formula  symmetry  theory  remark  result
TcMn2C  Cmcm  r²SCAN  -  unit cell volume 173.8 Å³; number of formula units Z 4; volume per atom 10.86 Å³
Ga1 Mo1 O3  P2$_1$/m, No. 11  CHGNet 0.3.0 (machine-learned potential)  not the ground state  volume of the conventional unit cell (Z = 2) 134.7 Å³; volume per atom 13.47 Å³
Se2 Ti1 Tl1  C2/c, No. 15  r²SCAN  -  volume of the unit cell 481.2 Å³; number of atoms in the cell 16; volume per atom 30.08 Å³
C2 Ca1 Hf3 N2  P6$_3$/mmc, No. 194  r²SCAN  -  conventional cell volume (Z = 2) 204.2 Å³